DFT results

With SevenNet-l3i5 (machine-learned potential), we obtain for Mg5In in Amm2 a volume of the unit cell (Z = 2) of 277.8 Å³.
Calculations on tetragonal NbRu2Pt in P4/mmm, #123 with r²SCAN yield a unit-cell volume of 59.20 Å³ and a number of atoms in the cell of 4.
With r2SCAN+rVV10, we obtain for monoclinic In4Al2Ga2S3Se5 in Pm, #6 a volume of the unit cell of 416.3 Å³ and a number of formula units Z of 1.
Calculations on Sc4As3Sb in Cmmm with LDA yield a cell volume V (16 atoms) of 324.8 Å³.
Calculations on LaFe2BiO6 in R32 with GGA-PBEsol yield a unit cell volume (hexagonal axes, Z = 3) of 335.9 Å³.
With r²SCAN, we obtain for hexagonal CaRh6Sb4 in P-6m2, #187 a volume of the unit cell (11 atoms) of 199.2 Å³.
Calculations on CaF2-type FeSi2 with GGA-PBEsol yield a unit cell volume (12 atoms) of 152.5 Å³ and a volume per atom of 12.71 Å³.
Calculations on monoclinic PbO2 in C2/m, #12 with N12 yield a cell volume of 269.7 Å³, a number of atoms in the cell of 18 and a volume per atom of 14.98 Å³.
Calculations on beta-CsCl with SevenNet-0 (machine-learned potential) yield a unit cell volume (8 atoms) of 342.2 Å³.
With r2SCAN+rVV10, we obtain for monoclinic La6RhCl11 in C2/m, #12 a unit cell volume (36 atoms) of 999.0 Å³.
With PET-OMat-S (machine-learned potential), we obtain for orthorhombic InGaAlAs3 in Imm2, #44 a conventional cell volume of 306.5 Å³, a number of atoms in the cell of 12 and a volume per atom of 25.54 Å³.
With GGA-PBEsol, we obtain for Mg2YGa4 in C2/c a conventional cell volume of 543.0 Å³ and a number of atoms in the cell of 28.
With r2SCANh, we obtain for monoclinic La8Ga16O35S in Cm, #8 a cell volume (120 atoms) of 1589 Å³.
With MACE-MPA-0 (machine-learned potential), we obtain for tetragonal TiMo7 in P4/mmm, #123 a unit cell volume of 125.8 Å³ and a number of atoms in the cell of 8.
Calculations on orthorhombic MgGeO2 in Amm2, #38 with MACE-MPA-0 (machine-learned potential) yield a cell volume (24 atoms) of 309.7 Å³.
With PET-OMat-S (machine-learned potential), we obtain for Tb2Co2Al in Immm a unit cell volume (10 atoms) of 186.3 Å³.